Calculated properties

compound	symmetry	system	method	remark	heat of solution from its element [eV]
ZrTi7N8	Fm-3m	hafnium dissolved at low concentration	r²SCAN	it replaces Zr; with a chemical potential of -2.88 eV for the replaced atom	-3.04
Y2C electride	R-3m	dilute Mg solute on Y's site	r2SCAN+rVV10	with a chemical potential of -0.33 eV for the replaced atom	0.65
Ti2AlN	P63/mmc	dilute Si solute	r²SCAN	it replaces Al; with a chemical potential of -0.78 eV for the replaced atom	-0.88
φ-Mn3Al10	-	lanthanum dissolved at low concentration	r²SCAN	it replaces Al; with a chemical potential of -0.1 eV for the replaced atom	1.08
cubic tantalum nitride	-	manganese dissolved at low concentration	r²SCAN	it replaces Ta; with a chemical potential of -0.6 eV for the replaced atom	-0.77
dicalcium ruthenate (Ca2RuO4)	P2_1/c	tantalum dissolved at low concentration	r²SCAN	it replaces Ru; with a chemical potential of -0.4 eV for the replaced atom	-7.26
MoRu3	P-6m2	strontium dissolved at low concentration	r²SCAN	it replaces Ru; with a chemical potential of -0.04 eV for the replaced atom	3.81
Nb2PdS6	C2/m	chromium dissolved at low concentration	r2SCAN+rVV10	it replaces Pd; with a chemical potential of -0.91 eV for the replaced atom	-1.37
Nb5Si3	P63/mcm	dilute P solute	r²SCAN	it replaces Si; with a chemical potential of -1.37 eV for the replaced atom	-2.02
kagome iron monostannide	-	manganese dissolved at low concentration	r²SCAN	it replaces Fe; with a chemical potential of 0.0 eV for the replaced atom	-0.21
Mn2CoSn	Imm2	dilute Nb solute	r²SCAN	it replaces Co; with a chemical potential of -0.48 eV for the replaced atom	-0.51
Ti3W	Fm-3m	manganese dissolved at low concentration	r²SCAN	it replaces W; with a chemical potential of -0.11 eV for the replaced atom	-0.78
D023 MnPd3	I4/mmm	aluminum dissolved at low concentration	r²SCAN	it replaces Mn; with a chemical potential of -1.28 eV for the replaced atom	-2.28
FeB-type TiSi	Pnma	dilute Hf solute	r²SCAN	it replaces Ti; with a chemical potential of -1.54 eV for the replaced atom	-1.48
Y3Rh2Si3	Cmcm	gallium dissolved at low concentration	r²SCAN	it replaces Si; with a chemical potential of -1.31 eV for the replaced atom	-0.86
theta-copper dialuminide	I4/mcm	selenium dissolved at low concentration	r²SCAN	it replaces Al; with a chemical potential of 0.0 eV for the replaced atom	0.75
Zr2Cu	I4/mmm	dilute Sn solute	r²SCAN	it replaces Cu; with a chemical potential of -0.38 eV for the replaced atom	-0.63
Al3TiN4	Pm-3m	dilute Ba solute	r²SCAN	it replaces Al; with a chemical potential of -2.23 eV for the replaced atom	5.26
Nb3Te4	P6_3/m	silicon dissolved at low concentration	r2SCAN+rVV10	it replaces Te; with a chemical potential of -0.85 eV for the replaced atom	0.08
3R-NbSe2	R3m	dilute Ta solute	r2SCAN+rVV10	it replaces Nb; with a chemical potential of -2.66 eV for the replaced atom	-2.47
AlTi4N3	P6_3/mmc	molybdenum dissolved at low concentration	r²SCAN	it replaces Ti; with a chemical potential of -1.04 eV for the replaced atom	0.85
211 MAX phase vanadium aluminum carbide	-	tungsten dissolved at low concentration	r²SCAN	it replaces V; with a chemical potential of -0.86 eV for the replaced atom	0.06
D022 titanium trialuminide	-	tellurium dissolved at low concentration	r²SCAN	it replaces Al; with a chemical potential of -0.31 eV for the replaced atom	0.37
C49 titanium disilicide	-	tellurium dissolved at low concentration	r²SCAN	it replaces Si; with a chemical potential of -0.05 eV for the replaced atom	2.29